Calculated properties

formula & space group & case & method & remark & result \\
\hline
Ga2AuNiLa & No. 129 & - & r2SCAN meta-GGA & - & E_f -0.7 eV per atom \\
Zn3CdMg2Cs4Te8 & No. 5 & - & r2SCAN meta-GGA & - & E_f -1.0 eV per atom \\
ordered Zr0.75Ti0.25O2 & No. 25 & - & TPSS & - & directionally averaged hole effective mass (harmonic mean) 1.599 mₑ \\
Ga3In5Cd3HgS16 & No. 160 & - & r2SCAN meta-GGA & - & ion-clamped dielectric constant (r²SCAN) 6.89 \\
WNb3Te6Se2 & No. 44 & - & vdW-DF3-opt2 & - & E_f -0.4 eV per atom \\
ordered Hg0.5Cd0.5S & No. 156 & - & HSE06 hybrid DFT & - & calculated smallest direct gap 1.18 eV \\
PtPdLa2Ge4 & No. 38 & - & r2SCAN meta-GGA & - & La 5d PDOS per atom integrated over occupied states 2.1; centroid of the occupied La 5d PDOS (EF = 0) -2.54 eV; La 4f PDOS per atom integrated over occupied states 0.2; centroid of the occupied La 4f PDOS (EF = 0) -1.80 eV; Pd 4d PDOS per atom integrated over occupied states 9.2; centroid of the occupied Pd 4d PDOS (EF = 0) -3.86 eV \\
CoY2Si3 & No. 191 & - & r2SCAN meta-GGA & - & modulus of elasticity in shear 79.8 GPa; modulus of elasticity in tension 193 GPa; Poisson's coefficient ν 0.21; crystal density 4.83 g/cm³; bulk modulus under hydrostatic loading 107 GPa; universal anisotropic index 0.30 \\
BiIn2 & No. 225 & - & DFT (PBEsol) & doubtful & ⟨vF⟩ 5.517 10⁵ m/s \\
SnPdNiHf & No. 216 & - & r2SCAN meta-GGA & - & interband contribution to ε2 at 0.5 eV 19; interband contribution to ε2 at 0.75 eV 15; interband contribution to ε2 at 1 eV 23; interband contribution to ε2 at 1.25 eV 23; interband contribution to ε2 at 1.5 eV 18; interband contribution to ε2 at 2 eV 19 \\
In2SiF6 & No. 186 & - & r2SCAN meta-GGA & - & average Bader volume of In 26.9 Å^3; average Bader volume of Si 2.3 Å^3; average Bader volume of F 14.4 Å^3 \\
hexagonal erbium trihydride & - & hole carriers & r2SCAN + spin-orbit coupling & The undoped crystal's own electrons and holes change the coefficient by 10 μV/K or more up to 10¹⁹ per cm³ at 300 K, up to 10²⁰ at 600 K and up to 10²⁰ at 900 K, and the second set's often at heavier doping and lower temperature too. Those values hang on the gap, and on giving electrons and holes the same relaxation time. r2SCAN can close a real gap. In the DFT code and without spin-orbit coupling, HSE06 gives these bands a gap of 0.15 eV & thermopower at 600 K for a doping level of 1e+18 cm⁻³ 10 μV/K; thermopower at 600 K for a doping level of 1e+19 cm⁻³ 26 μV/K; thermopower at 600 K for a doping level of 1e+20 cm⁻³ 80 μV/K \\
Si0.81Al0.19O0.423N0.988 glass & - & - & r2SCAN with HSE06's shift & a learned potential made the glass & calculated E_Tauc 4.737 eV; real part of the refractive index at 633 nm 1.910 \\
NiCo2Hf2 & No. 71 & - & r2SCAN meta-GGA & - & T_ord (mean field) 277 K; ΘCW 178 K; magnon bandwidth 581 meV \\
ZnMg2S3 & No. 9 & conduction electrons & r2SCAN + spin-orbit coupling & - & (S²σ/τ)_max at room temperature 3.4 ×10¹⁰ W/(m K² s); (S²σ/τ)_max at T = 600 K 13 ×10¹⁰ W/(m K² s); (S²σ/τ)_max at T = 900 K 28 ×10¹⁰ W/(m K² s) \\
Ca3Zn3Te2O12 & Ia-3d & Al on Zn's site & r2SCAN with HSE06 band edges & further charges may be stable & number of singly occupied orbitals in the +1 charge state 0.00; number of singly occupied orbitals in the 0 charge state 1 \\
ZnMg2C3N6 & No. 12 & under 4 GPa pressure & HSE06 hybrid DFT & - & volume per atom 10 Å3/atom \\
Ga3InPSb3 & No. 156 & uniaxial strain ε = -3% along [1-100] & DFT (PBEsol) & without LO-TO splitting & highest optical phonon frequency at Γ 313 cm⁻¹ \\
In2PtMg6 & No. 189 & - & r2SCAN meta-GGA & - & Drude plasma energy ħΩ_p 5.44 eV; √⟨v_F²⟩ 8.23 ×10⁵ m/s; product of resistivity and mean free path 14.8 ×10⁻¹⁶ Ω m²; plasma frequency along the direction where it is lowest 5.34 eV; maximum plasma frequency 5.64 eV; ρλ product along the best axis 14.7 ×10⁻¹⁶ Ω m² \\
SnTi2AsTe2 & No. 115 & - & HSE06+D3(BJ) & - & E_f -0.7 eV per atom \\
Al2PtRh & No. 123 & - & r2SCAN meta-GGA & - & E_f -1.1 eV per atom \\
Bi2Se3O10 & No. 15 & As_Se (3-fold site), 1 in every 6 substituted & HSE06 hybrid DFT & - & cell parameter a 16.12 Å; unit-cell edge length b 7.773 Å; c-axis lattice parameter 8.119 Å; avg. dopant–NN distance (3 neighbors) 1.708 Å; volumetric strain based on volume per atom 0.594 % \\
SnIn5 & No. 12 & - & r2SCAN meta-GGA & - & mean Bader charge on indium atoms 0.03 e; mean Bader charge on tin atoms -0.15 e \\
Ba3LaInS6 & R-3c & - & r2SCAN+rVV10 & - & ratio of bulk modulus to shear modulus 1.77; longitudinal sound velocity vL 4.44 km/s; transverse wave speed cT 2.52 km/s; average sound velocity 2.80 km/s; Debye characteristic temperature 277 K; amorphous limit of the lattice thermal conductivity 0.58 W/(m K) \\
In2Pt3(10-10) & No. 194 & outermost layer half a plane of In, subsurface 4 Pt & r2SCAN meta-GGA & - & γ_surf 1.4 J m-2 \\
Ir2WTiY & No. 119 & - & PET-OMat-S (machine-learned potential) & - & softest optical mode frequency at q = 0 (negative if unstable) 107.5 cm⁻¹ \\
ZnWO4 & P2/c & Cl on O's site, site 4g at 0.24 0.12 0.6 & r2SCAN with HSE06 band edges & - & number of singly occupied orbitals in the +1 charge state 0.00; number of singly occupied orbitals in the 0 charge state 1; number of singly occupied orbitals in the -1 charge state 0.00 \\
VTi2Na3Se6 & No. 12 & - & r2SCAN meta-GGA & - & fully spin-polarised energy range at the top of the valence band 0.80 eV; spin splitting between the conduction band edges 0.20 eV \\
PtAgSe4 & No. 74 & - & r2SCAN+rVV10 & - & Fermi-level density of states 0.32 per eV per atom \\
PdTi2Si2 & No. 127 & - & r2SCAN meta-GGA & - & optical absorption per unit volume of a small spherical particle in water between 400 and 700 nm 14 μm²/μm³; optical absorption per unit volume of a small spherical particle in water between 700 and 1350 nm 4.9 μm²/μm³ \\
Ni2ZrSb & P63/mmc & (0001) surface, ending in half a plane of Ni over Zr & r2SCAN meta-GGA & - & work function 4.0 eV \\
ordered Ba0.8Sr0.2Mg & No. 123 & - & r2SCAN meta-GGA & - & Fermi-level density of states 0.77 per eV per atom \\